When SnS grown at 600 °C (anion share 0.9) with Na at a doping level of 10^18.6 cm⁻³ is calculated with our DFT code (r²SCAN), the log₁₀(p/cm⁻³) is 20.20, the acceptor depth is 0.00141 eV and the chemical-potential supersaturation is -0.503 eV.
We ran VASP (PBEsol) on GaSb, doped with 10^20.15 cm⁻³ Zn, grown at 700 °C with anion share 0.75 and found that its log₁₀(p/cm⁻³) is 20.15, its acceptor depth is 0.0105 eV and its chemical-potential supersaturation is -0.452 eV.